formula; space group; theory; unit-cell volume (Z = 8) [Å³]
KGd3O2NI3; Fmmm, No. 69; r2SCAN+rVV10; 2117